Calculated properties

Crystal; Method; Remark; Result
rhombohedral RbLaS2 (0001) with a rhombohedral Bi2Te3 (0001) overlayer; r²SCAN+rVV10; -; "work of separation (WoS) 0.21 J/m2; shortest nearest-neighbour distance across the interface 3.81 Å"
P63/mmc SrAgP(10-12) on R-3m NaN3(01-12); r²SCAN+rVV10; -; "work of separation (WoS) 0.514 J/m2; shortest nearest-neighbour distance across the interface 2.61 Å; dipole potential step across the interface 0.713 eV"
AlB2-type YSi2 (10-11) with a cubic ZrB12 (100) overlayer; r²SCAN+rVV10; -; "work of separation (WoS) 2.63 J/m2; shortest nearest-neighbour distance across the interface 1.96 Å; interfacial contact potential 0.72 eV"
Fddd TiSi2(111) on Pm-3n V3Sn(100); r²SCAN+rVV10; -; "work of separation (WoS) 3.58 J/m2; shortest nearest-neighbour distance across the interface 2.31 Å; interfacial contact potential 0.99 eV"
cubic BaSnO3 (110) with a cubic Li2Se (110) overlayer; r²SCAN+rVV10; -; "work of separation (WoS) 1.33 J/m2; shortest nearest-neighbour distance across the interface 1.94 Å; dipole potential step across the interface 0.736 eV"
antifluorite Li2O (111) with a rhombohedral LaAlO3 (0001) overlayer; r²SCAN+rVV10; -; "work of separation (WoS) 0.83 J/m2; shortest nearest-neighbour distance across the interface 1.85 Å; dipole potential step across the interface 0.62 eV"
hexagonal CdSe (11-20) with an α-Th (110) overlayer; r²SCAN+rVV10; this method failed a lab check: work of separation; work of separation (WoS) 1.79 J/m2
rhombohedral BaTiO3 (11-20) with a rocksaline MgMoN2 (10-12) overlayer; r²SCAN+rVV10; -; "work of separation (WoS) 1.50 J/m2; shortest nearest-neighbour distance across the interface 1.93 Å; dipole potential step across the interface 0.866 eV"
monoclinic Lu2WO6 (001) with a fcc Cu (100) overlayer; r²SCAN+rVV10; this method failed a lab check: work of separation; work of separation (WoS) 1.45 J/m2
rhombohedral CaCN2 (01-12) with a hexagonal BN (0001) overlayer; r²SCAN+rVV10; -; "work of separation (WoS) 0.339 J/m2; shortest nearest-neighbour distance across the interface 2.97 Å; dipole potential step across the interface -0.105 eV"
orthorhombic FeB (210) with a perovskite Ti3AlN (100) overlayer; r²SCAN+rVV10; -; "work of separation (WoS) 4.09 J/m2; shortest nearest-neighbour distance across the interface 2.15 Å; interfacial contact potential -0.841 eV"
Sr (001)/V-ended V2AlC (0001); r²SCAN+rVV10; -; "interfacial cleavage energy 1.87 J/m2; effective work of adhesion min(W_sep, 2γ_metal) 0.84 J/m2; wetting angle 0 degrees; equilibrium interfacial distance d0 2.86 Å"
monoclinic ZrSe3 (001) with a monoclinic Cu2SiSe3 (010) overlayer; r²SCAN+rVV10; -; "work of separation (WoS) 0.22 J/m2; shortest nearest-neighbour distance across the interface 2.77 Å; dipole potential step across the interface -0.13 eV"
tetragonal SrO2 (001) with a hexagonal Ru (0001) overlayer; r²SCAN+rVV10; this method failed a lab check: work of separation; work of separation (WoS) 3.44 J/m2
perovskite LaRhO3 (110) with a hexagonal Zr (0001) overlayer; r²SCAN+rVV10; this method failed a lab check: work of separation; work of separation (WoS) 5.28 J/m2
tetragonal FePt (101) with a cubic Laves phase ZrW2 (111) overlayer; r²SCAN+rVV10; -; "work of separation (WoS) 5.03 J/m2; shortest nearest-neighbour distance across the interface 2.70 Å; interfacial contact potential 0.26 eV"
cubic AlSb (100) with an orthorhombic YGe3 (010) overlayer; r²SCAN+rVV10; this method failed a lab check: work of separation; work of separation (WoS) 1.68 J/m2
Ti (0001)/NiSi (011); r²SCAN+rVV10; this method failed its lab check; "interfacial cleavage energy 4.37 J/m2; effective work of adhesion min(W_sep, 2γ_metal) 4.37 J/m2; wetting angle 35 degrees"
chalcopyrite MgGeAs2 (110) with a monoclinic Nb2Se (001) overlayer; r²SCAN+rVV10; this method failed a lab check: work of separation; work of separation (WoS) 1.05 J/m2
I4/mmm In(101) on P63/mmc Ti2GaN(0001), fit 4; r²SCAN+rVV10; -; "work of separation (WoS) 2.86 J/m2; shortest nearest-neighbour distance across the interface 2.75 Å; interfacial contact potential -0.895 eV"
cubic HfO2 (111) with a tetragonal LuVO4 (100) overlayer; r²SCAN+rVV10; -; "work of separation (WoS) 1.28 J/m2; shortest nearest-neighbour distance across the interface 2.11 Å; dipole potential step across the interface 0.437 eV"
Fm-3m Cu(111) on I-42d CuGaSe2(101); r²SCAN+rVV10; this method failed a lab check: work of separation; work of separation (WoS) 1.35 J/m2
tetragonal CuInS2 (110) with a rhombohedral RbNdS2 (10-11) overlayer; r²SCAN+rVV10; -; "work of separation (WoS) 0.541 J/m2; shortest nearest-neighbour distance across the interface 2.33 Å; dipole potential step across the interface -1.79 eV"
P63/mmc Mg(0001) on P63/mmc Ti2AlC(0001); r²SCAN+rVV10; -; "work of separation (WoS) 2.63 J/m2; shortest nearest-neighbour distance across the interface 2.83 Å; interfacial contact potential -0.930 eV"